DFT results

PET-MAD-S 1.6 (machine-learned potential) run on Zn4Be3Se3Te4 (R3m) finished: volume of the unit cell (hexagonal axes) = 986.0 Å³, number of formula units Z = 3